First-principles data

Compound & Symmetry & Method & Result \\
\hline
Ga$_{5}$PdSc$_{6}$ & No. 65 & r2SCAN meta-GGA & Sc 3d partial density of states at the Fermi level per eV per Sc atom 0.78; Pd 4d partial density of states at the Fermi level per eV per Pd atom 0.63; Ga 4s partial density of states at the Fermi level per eV per Ga atom 0.032; Ga 4p partial density of states at the Fermi level per eV per Ga atom 0.25 \\
Ca2CuAu3Zn4 & P-4m2 & r2SCAN meta-GGA & Ca 3d partial density of states at the Fermi level per eV per Ca atom 0.54; Cu 3d partial density of states at the Fermi level per eV per Cu atom 0.075; Au 5d partial density of states at the Fermi level per eV per Au atom 0.059; Zn 3d partial density of states at the Fermi level per eV per Zn atom 0.006 \\
RhV$_{2}$C & No. 166 & r2SCAN meta-GGA & V 3d partial density of states at the Fermi level per eV per V atom 1.03; Rh 4d partial density of states at the Fermi level per eV per Rh atom 0.95; C 2p partial density of states at the Fermi level per eV per C atom 0.054 \\
Ir$_{5}$LaSi$_{2}$ & No. 71 & r2SCAN meta-GGA & La 5d partial density of states at the Fermi level per eV per La atom 0.37; La 4f partial density of states at the Fermi level per eV per La atom 0.094; Ir 5d partial density of states at the Fermi level per eV per Ir atom 0.76; Si 3p partial density of states at the Fermi level per eV per Si atom 0.21 \\
Ir$_{2}$Co & No. 63 & r2SCAN meta-GGA & Co 3d partial density of states at the Fermi level per eV per Co atom 0.83; Ir 5d partial density of states at the Fermi level per eV per Ir atom 0.66 \\
Zn$_{4}$Ni$_{3}$Mg & No. 123 & r2SCAN meta-GGA & Ni 3d partial density of states at the Fermi level per eV per Ni atom 0.56; Zn 3d partial density of states at the Fermi level per eV per Zn atom 0.009 \\
ZrRh4Zn2Si & P4/mmm & r2SCAN meta-GGA & Zr 4d partial density of states at the Fermi level per eV per Zr atom 0.20; Rh 4d partial density of states at the Fermi level per eV per Rh atom 0.19; Zn 3d partial density of states at the Fermi level per eV per Zn atom 0.005; Si 3p partial density of states at the Fermi level per eV per Si atom 0.13 \\
Ga$_{2}$InMg$_{8}$ & No. 12 & r2SCAN meta-GGA & In 5s partial density of states at the Fermi level per eV per In atom 0.049; In 5p partial density of states at the Fermi level per eV per In atom 0.58; Ga 4s partial density of states at the Fermi level per eV per Ga atom 0.044; Ga 4p partial density of states at the Fermi level per eV per Ga atom 0.46 \\